First-principles data

formula  symmetry  functional  result
MoNi3  Pm-3n  MACE-MPA-0 (machine-learned potential)  conventional cell volume 97.73 Å³; number of formula units Z 2
MoPt3  R-3m  HSEsol  conventional cell volume (hexagonal axes) 177.2 Å³; number of atoms in the cell 12